First-principles data

YbAs2 [Cmcm] / r2SCAN / net magnetic moment: 0.00 μB per atom
Rb2MnSe4 [I-42d] / r2SCAN / net magnetic moment: 0.00 μB per atom